Within DFT-r2SCAN, Ti3AlC (Pm-3m) is found to have an interband ε_2 at 0.5 eV of 23, an interband ε_2 at 0.75 eV of 23, an interband ε_2 at 1 eV of 18, an interband ε_2 at 1.25 eV of 16, an interband ε_2 at 1.5 eV of 13 and an interband ε_2 at 2 eV of 20.